Simulation summary

DFT (LDA) gives AgAl<sub>3</sub>Sc<sub>2</sub>Se<sub>8</sub> in Imm2 a cell volume V of 622.9 Å³, a number of formula units Z of 2 and a volume per atom of 22.25 Å³.
DFT-PBEsol predicts that Ga<sub>3</sub>AsPN in P2<sub>1</sub> has a cell volume V (12 atoms) of 208.0 Å³ and a volume per atom of 17.33 Å³.